orthorhombic RuP [Pnma]
functional: DFT-r2SCAN
modulus of rigidity (G): 101 GPa
Young's modulus (Y): 260 GPa
ν: 0.29
ρ$_{calc}$: 8.13 g/cm³
K: 205 GPa
A$_{U}$: 0.39
measured: density = 8.194 g/cm³ (x-ray)

tetragonal GaMg$_{2}$CuS$_{4}$ [I$\bar{4}$2m]
functional: DFT-r2SCAN
conduction-band effective mass: 0.26 m0

Hf3Mo [Immm]
functional: DFT-r2SCAN
incompressibility: 127 GPa

triclinic C$_{18}$H$_{38}$N$_{4}$O$_{8}$ [P$\bar{1}$]
functional: r2SCAN+rVV10 shifted to the HSE06 gap
refractive index at 589 nm at 31° to the c axis: 1.54
refractive index for 589 nm light polarised at an angle of 44° to the a-axis: 1.60
refractive index for 589 nm light polarised at an angle of 46° to the a-axis: 1.66

Rb2CrCl5 [P4/mmm]
functional: r2SCAN+U+rVV10
Cr quadrupolar coupling magnitude: 23.4 MHz
highest nuclear quadrupole resonance frequency of chromium: 11.7 MHz

orthorhombic CdLa$_{2}$O$_{4}$ [Pnma]
functional: r2SCAN, harmonic
lowest Γ-point optical phonon frequency (r2SCAN, negative if imaginary): 41 cm-1
largest vibrational wavenumber at the Brillouin-zone centre (r2SCAN, LO shift omitted): 616 cm-1
r2SCAN frequency of the softest cell-doubling mode (imaginary shown as negative): 26 cm-1
r²SCAN minimum phonon frequency (negative if imaginary, otherwise set to 0): 0 cm-1
ω$_{max}$ (r2SCAN): 633 cm-1
r²SCAN mean phonon frequency: 254 cm-1

PrBO3 [Pnma]
functional: DFT-r2SCAN
mean Bader effective charge Q$_{B}$ of Pr: 2.32 e
mean Bader effective charge Q$_{B}$ of B: 2.40 e
mean Bader effective charge Q$_{B}$ of O: -1.57 e

PuCu2Si2 [I4/mmm], (100) surface, 7.9 Å film
functional: DFT (LDA)
remark: not the ground state
net magnetic moment μ: 1.1 Bohr magnetons per atom

monoclinic K$_{4}$Mo$_{2}$O$_{9}$ [Cm]
functional: r2SCAN+rVV10
net magnetic moment μ: 0.0 Bohr magnetons per atom

orthorhombic GeSeTe [Immm], at 1.5 GPa
functional: r2SCAN+D3(BJ)
distance from Te to its farthest first-shell neighbor: 2.587 Å
ΔV/V: -4.815 %

hexagonal Ba$_{3}$RhC$_{3}$N$_{3}$ [P6$_{3}$/m]
functional: DFT-r2SCAN
mean linear expansion coefficient α at 100 K: 7.2 ppm/°C
mean linear expansion coefficient α at 200 K: 9.9 ppm/°C
mean linear expansion coefficient α at 300 K: 10.9 ppm/°C
mean linear expansion coefficient α at 400 K: 11.3 ppm/°C
mean linear expansion coefficient α at 500 K: 11.6 ppm/°C
mean linear expansion coefficient α at 700 K: 11.9 ppm/°C

orthorhombic PuPaNaS$_{4}$ [Imma]
functional: r2SCAN+rVV10
number of 3p electrons per sulfur atom in filled states: 4.6
S 3p-band center vs. VBM (occupied states): -3.56 eV